DFT results

crystal; symmetry; theory; result
As3La6S2Se; C2/m, #12; r²SCAN+rVV10; "n(La 5d) per atom summed over filled states 2.0; n(La 4f) per atom summed over filled states 0.2; barycentre of the filled part of the La 4f band referenced to the Fermi energy -2.37 eV; n(As 4s) per atom summed over filled states 1.4; barycentre of the filled part of the As 4s band referenced to the Fermi energy -10.53 eV; n(As 4p) per atom summed over filled states 3.7"
Pd9Sb2Ti; P4/mmm, #123; r2SCAN; "n(Ti 3d) per atom summed over filled states 2.6; barycentre of the filled part of the Ti 3d band referenced to the Fermi energy -2.79 eV; n(Pd 4d) per atom summed over filled states 9.3; barycentre of the filled part of the Pd 4d band referenced to the Fermi energy -3.22 eV; n(Sb 5s) per atom summed over filled states 1.6; barycentre of the filled part of the Sb 5s band referenced to the Fermi energy -10.16 eV"
Pd6Sb5Sr3; Pmmn, #59; r2SCAN; "n(Pd 4d) per atom summed over filled states 9.4; barycentre of the filled part of the Pd 4d band referenced to the Fermi energy -3.11 eV; n(Sb 5s) per atom summed over filled states 1.7; barycentre of the filled part of the Sb 5s band referenced to the Fermi energy -9.69 eV; n(Sb 5p) per atom summed over filled states 3.8; barycentre of the filled part of the Sb 5p band referenced to the Fermi energy -3.10 eV"
Y3Pt3Si2; Pnma; r2SCAN; "n(Y 4d) per atom summed over filled states 2.0; barycentre of the filled part of the Y 4d band referenced to the Fermi energy -2.75 eV; n(Pt 5d) per atom summed over filled states 8.9; barycentre of the filled part of the Pt 5d band referenced to the Fermi energy -4.12 eV; n(Si 3p) per atom summed over filled states 3.0; barycentre of the filled part of the Si 3p band referenced to the Fermi energy -3.92 eV"
CrRu6Ga5; Cmmm; r2SCAN; "n(Ga 4p) per atom summed over filled states 2.1; barycentre of the filled part of the Ga 4p band referenced to the Fermi energy -3.82 eV"
La2Ru3RhSi4; P-4m2; r2SCAN; "n(Rh 4d) per atom summed over filled states 8.3; barycentre of the filled part of the Rh 4d band referenced to the Fermi energy -3.29 eV; n(Si 3p) per atom summed over filled states 2.7; barycentre of the filled part of the Si 3p band referenced to the Fermi energy -3.48 eV"
CuC3NH4I; P-1, #2; r²SCAN+rVV10; "n(C 2p) per atom summed over filled states 2.6; VBM-referenced center of mass of the occupied C 2p partial DOS -6.27 eV; n(I 5p) per atom summed over filled states 5.5; VBM-referenced center of mass of the occupied I 5p partial DOS -2.78 eV"
NiPd14Sb; Amm2; r2SCAN; "n(Ni 3d) per atom summed over filled states 8.7; barycentre of the filled part of the Ni 3d band referenced to the Fermi energy -2.15 eV; n(Pd 4d) per atom summed over filled states 9.3; barycentre of the filled part of the Pd 4d band referenced to the Fermi energy -2.56 eV; n(Sb 5s) per atom summed over filled states 1.5; barycentre of the filled part of the Sb 5s band referenced to the Fermi energy -10.45 eV"
Li2NiP2; P4/mbm, #127; r2SCAN; "n(Ni 3d) per atom summed over filled states 8.9; barycentre of the filled part of the Ni 3d band referenced to the Fermi energy -2.82 eV; n(P 3p) per atom summed over filled states 4.0; barycentre of the filled part of the P 3p band referenced to the Fermi energy -4.40 eV"
UCm3O7; Cmcm, #63; r²SCAN+U; "n(U 6d) per atom summed over filled states 1.6; VBM-referenced center of mass of the occupied U 6d partial DOS -4.43 eV; n(U 5f) per atom summed over filled states 2.6; VBM-referenced center of mass of the occupied U 5f partial DOS -1.69 eV; Cm 6d orbital occupancy per atom 1.1; occupied Cm 6d band center relative to the VBM -3.38 eV"
AgCl8CsSb2; P-1, #2; r²SCAN+rVV10; "n(Cs 5p) per atom summed over filled states 6.0; VBM-referenced center of mass of the occupied Cs 5p partial DOS -6.86 eV; n(Ag 4d) per atom summed over filled states 9.9; VBM-referenced center of mass of the occupied Ag 4d partial DOS -1.72 eV; n(Sb 5s) per atom summed over filled states 1.9; VBM-referenced center of mass of the occupied Sb 5s partial DOS -7.81 eV"
EuH6KMn; F-43m, #216; r2SCAN; "n(Mn 3d) per atom summed over filled states 5.7; VBM-referenced center of mass of the occupied Mn 3d partial DOS -2.73 eV; n(H 1s) per atom summed over filled states 1.3; VBM-referenced center of mass of the occupied H 1s partial DOS -4.09 eV"
SiSr2Zn; P21/m, #11; r2SCAN; "n(Zn 3d) per atom summed over filled states 10; barycentre of the filled part of the Zn 3d band referenced to the Fermi energy -7.29 eV; n(Si 3p) per atom summed over filled states 4.3; barycentre of the filled part of the Si 3p band referenced to the Fermi energy -1.56 eV"
Ge2MnTi8; Immm, #71; r2SCAN; "n(Ti 3d) per atom summed over filled states 3.0; barycentre of the filled part of the Ti 3d band referenced to the Fermi energy -1.59 eV; n(Mn 3d) per atom summed over filled states 6.0; barycentre of the filled part of the Mn 3d band referenced to the Fermi energy -1.99 eV; n(Ge 4s) per atom summed over filled states 1.4; barycentre of the filled part of the Ge 4s band referenced to the Fermi energy -9.47 eV"
MoO12P3TiZn; R3c, #161; r²SCAN+U; "n(P 3p) per atom summed over filled states 1.0; VBM-referenced center of mass of the occupied P 3p partial DOS -6.97 eV; n(O 2p) per atom summed over filled states 5.0; VBM-referenced center of mass of the occupied O 2p partial DOS -4.76 eV"
GeLa2Rh4Sb3; P-4m2, #115; r2SCAN; "n(Sb 5p) per atom summed over filled states 3.3; barycentre of the filled part of the Sb 5p band referenced to the Fermi energy -3.81 eV"
Ga2La3Sn2; Immm, #71; r2SCAN; "n(La 5d) per atom summed over filled states 2.1; barycentre of the filled part of the La 5d band referenced to the Fermi energy -1.64 eV; n(La 4f) per atom summed over filled states 0.1; barycentre of the filled part of the La 4f band referenced to the Fermi energy -1.45 eV; n(Ga 4s) per atom summed over filled states 1.0; barycentre of the filled part of the Ga 4s band referenced to the Fermi energy -6.82 eV"
Al3BaGa2Sr2; P63/mmc, #194; r2SCAN; "n(Ba 5p) per atom summed over filled states 5.9; barycentre of the filled part of the Ba 5p band referenced to the Fermi energy -14.44 eV; n(Ga 4s) per atom summed over filled states 1.4; barycentre of the filled part of the Ga 4s band referenced to the Fermi energy -5.77 eV; n(Ga 4p) per atom summed over filled states 2.9; barycentre of the filled part of the Ga 4p band referenced to the Fermi energy -1.85 eV"
BaPt2In2; I4/mmm; r2SCAN; "n(Ba 5p) per atom summed over filled states 6.0; barycentre of the filled part of the Ba 5p band referenced to the Fermi energy -13.46 eV; n(Pt 5d) per atom summed over filled states 9.2; barycentre of the filled part of the Pt 5d band referenced to the Fermi energy -3.07 eV; n(In 5s) per atom summed over filled states 1.3; barycentre of the filled part of the In 5s band referenced to the Fermi energy -5.68 eV"
Al3Hf3Ir2Rh; P-62m, #189; r2SCAN; "n(Hf 5d) per atom summed over filled states 3.0; barycentre of the filled part of the Hf 5d band referenced to the Fermi energy -2.91 eV; n(Rh 4d) per atom summed over filled states 8.5; barycentre of the filled part of the Rh 4d band referenced to the Fermi energy -3.08 eV; n(Ir 5d) per atom summed over filled states 8.0; barycentre of the filled part of the Ir 5d band referenced to the Fermi energy -3.36 eV"
MnCo2; P-3m1; r2SCAN; "n(Mn 3d) per atom summed over filled states 5.8; barycentre of the filled part of the Mn 3d band referenced to the Fermi energy -2.27 eV; n(Co 3d) per atom summed over filled states 7.7; barycentre of the filled part of the Co 3d band referenced to the Fermi energy -2.89 eV"
Cs3S8Sm3Zr; R-3m, #166; r²SCAN+rVV10; "n(Cs 5p) per atom summed over filled states 6.0; VBM-referenced center of mass of the occupied Cs 5p partial DOS -7.80 eV; n(Sm 5d) per atom summed over filled states 1.8; n(Zr 4d) per atom summed over filled states 2.5; n(S 3p) per atom summed over filled states 4.9; VBM-referenced center of mass of the occupied S 3p partial DOS -1.47 eV"
AgInO6Se2; Pnma, #62; r2SCAN; "n(Se 4p) per atom summed over filled states 2.1; VBM-referenced center of mass of the occupied Se 4p partial DOS -5.05 eV; n(O 2p) per atom summed over filled states 4.9; VBM-referenced center of mass of the occupied O 2p partial DOS -2.96 eV"
Dy3Pt2Ga9; Immm; r2SCAN; "n(Dy 5d) per atom summed over filled states 2.2; barycentre of the filled part of the Dy 5d band referenced to the Fermi energy -2.70 eV; n(Pt 5d) per atom summed over filled states 8.9; barycentre of the filled part of the Pt 5d band referenced to the Fermi energy -3.95 eV; n(Ga 4s) per atom summed over filled states 1.0; barycentre of the filled part of the Ga 4s band referenced to the Fermi energy -7.09 eV"
Co2La8Sr; C2/m, #12; r2SCAN; "n(La 5d) per atom summed over filled states 2.4; barycentre of the filled part of the La 5d band referenced to the Fermi energy -1.19 eV; n(La 4f) per atom summed over filled states 0.1; barycentre of the filled part of the La 4f band referenced to the Fermi energy -1.19 eV; n(Co 3d) per atom summed over filled states 7.9; barycentre of the filled part of the Co 3d band referenced to the Fermi energy -1.74 eV"
HfPd8Zn2; C2/m, #12; r2SCAN; "n(Hf 5d) per atom summed over filled states 2.6; barycentre of the filled part of the Hf 5d band referenced to the Fermi energy -3.43 eV; n(Pd 4d) per atom summed over filled states 9.4; barycentre of the filled part of the Pd 4d band referenced to the Fermi energy -2.94 eV; n(Zn 3d) per atom summed over filled states 10; barycentre of the filled part of the Zn 3d band referenced to the Fermi energy -7.25 eV"
Li3Cm(BO3)2; P21/c, #14; r2SCAN; "n(O 2p) per atom summed over filled states 5.0; VBM-referenced center of mass of the occupied O 2p partial DOS -3.17 eV"
C15H9Br3N2O4S; P-1, #2; r²SCAN+rVV10; "n(C 2p) per atom summed over filled states 2.7; VBM-referenced center of mass of the occupied C 2p partial DOS -5.21 eV; n(H 1s) per atom summed over filled states 0.6; VBM-referenced center of mass of the occupied H 1s partial DOS -6.55 eV; n(O 2p) per atom summed over filled states 4.7; VBM-referenced center of mass of the occupied O 2p partial DOS -3.93 eV"
UFe2Ge2; I4/mmm; r2SCAN; "n(U 6d) per atom summed over filled states 2.8; barycentre of the filled part of the U 6d band referenced to the Fermi energy -2.95 eV; n(U 5f) per atom summed over filled states 3.0; barycentre of the filled part of the U 5f band referenced to the Fermi energy -0.51 eV; n(Fe 3d) per atom summed over filled states 6.7; barycentre of the filled part of the Fe 3d band referenced to the Fermi energy -2.77 eV"
NRu2Ta4; Fd-3m, #227; r2SCAN; "n(Ta 5d) per atom summed over filled states 3.7; barycentre of the filled part of the Ta 5d band referenced to the Fermi energy -3.07 eV; n(Ru 4d) per atom summed over filled states 7.2; barycentre of the filled part of the Ru 4d band referenced to the Fermi energy -3.06 eV; n(N 2p) per atom summed over filled states 4.1; barycentre of the filled part of the N 2p band referenced to the Fermi energy -6.36 eV"
PdSe6V2; C2/m, #12; r²SCAN+rVV10; "n(Pd 4d) per atom summed over filled states 8.9; barycentre of the filled part of the Pd 4d band referenced to the Fermi energy -3.30 eV; n(V 3d) per atom summed over filled states 3.8; barycentre of the filled part of the V 3d band referenced to the Fermi energy -2.36 eV; n(Se 4p) per atom summed over filled states 4.3; barycentre of the filled part of the Se 4p band referenced to the Fermi energy -3.33 eV"
AlMgPdSc; F-43m, #216; r2SCAN; "n(Sc 3d) per atom summed over filled states 2.1; barycentre of the filled part of the Sc 3d band referenced to the Fermi energy -1.79 eV; n(Pd 4d) per atom summed over filled states 9.3; barycentre of the filled part of the Pd 4d band referenced to the Fermi energy -3.59 eV; n(Al 3p) per atom summed over filled states 3.0; barycentre of the filled part of the Al 3p band referenced to the Fermi energy -2.55 eV"